DFT results

Task: estimate the DFT-r2SCAN result for cubic Nd<sub>32</sub>RhBi<sub>15</sub>Sb<sub>16</sub> (No. 221).
Answer: formation enthalpy -1.29 eV atom⁻¹

Q: What does r2SCAN + spin-orbit coupling give for negative charge carriers (e⁻) in hexagonal Bi<sub>2</sub>Si<sub>3</sub>O<sub>9</sub> (No. 176)?
A: The thermopower S with 1e+18 carriers/cm³ at 300 K is -554 uV/K, the thermopower S with 1e+19 carriers/cm³ at 300 K is -357 uV/K, the thermopower S with 1e+20 carriers/cm³ at 300 K is -172 uV/K and the thermopower S with 1e+21 carriers/cm³ at 300 K is -56 uV/K.

Q: What does DFT-HSE06 give for BaMnCoP2 (I-4m2)?
A: The theoretical E<sub>g</sub> (one spin channel) is 1.05 eV.

Q: What does DFT-r2SCAN give for a (131)-oriented orthorhombic PdPtCdBi surface (No. 63)?
A: The work function Φ is 4.40 eV.

Task: estimate the DFT-r2SCAN result for monoclinic Sc<sub>5</sub>Ir<sub>3</sub> (No. 12).
Answer: volume per atom 19.3 Å^3/atom

Q: What does DFT-HSE06 give for Pb substituting for Ta (PbTa) (site 1 of 3) in tetragonal TiTaC<sub>2</sub> (No. 99) (1 in every 12 substituted)?
A: The ΔE<sub>sub</sub> is 9.21 eV.

Task: estimate the DFT-r2SCAN result for rhombohedral LiCa<sub>3</sub>OsO<sub>6</sub> (No. 167).
Answer: net magnetic moment μ 0.00 μ_B/atom

Task: estimate the r2SCAN+U result for monoclinic MnSbPoO<sub>6</sub> (No. 9).
Answer: electron effective mass m* 2.00 m₀

Q: What does r2SCAN+rVV10 give for monoclinic PSeS<sub>3</sub> (No. 14)?
A: The electron effective mass m* is 0.72 m₀.

Q: What does r2SCAN+rVV10 give for trigonal Pd<sub>3</sub>PtIn<sub>2</sub>Te<sub>6</sub> (No. 164)?
A: The DOS at E<sub>F</sub> is 0.32 per eV per atom.

Q: What does r2SCAN+D3(BJ) give for InAsS (C2/m)?
A: The average distance from the As site to its 3 nearest neighbors is 2.557 angstrom.

Q: What does DFT-PBEsol give for the (100) surface of Co2NiAg (I4/mmm) (7.1 Å film)?
A: The average nearest-neighbor distance is 2.406 angstrom, the extent of the slab's atomic coordinates along the surface normal is 6.069 angstrom and the shortest interatomic distance is 2.313 angstrom.